Computed values

Q: What does optB88-vdW give for ZnP2 (P63/mmc)?
A: The volume of the conventional unit cell (Z = 2) is 99.95 Å³ and the volume per atom is 16.66 Å³.

Task: estimate the rev-vdW-DF2 result for full-Heusler Ru2SiTi.
Answer: volume of the unit cell 213.0 Å³ and number of atoms in the cell 16

Task: estimate the vdW-DF3-opt2 result for HoPt2 (Fd-3m).
Answer: cell volume 441.1 Å³ and number of formula units Z 8

Task: estimate the r²SCAN result for Cu2Ni15Y2 (R-3m).
Answer: volume of the conventional unit cell (hexagonal axes) 703.4 Å³ and number of formula units Z 3